DFT results

Ba2SbSe3 (Immm), 121Sb Mössbauer spectrum by r²SCAN+rVV10 → chemical isomer shift of antimony with respect to InSb -5.56 mm/s, quadrupolar coupling constant at the Sb nucleus 11.39 mm/s, V_zz at the Sb nucleus -26.0 ×10²¹ V/m², η_Q(Sb) 0.45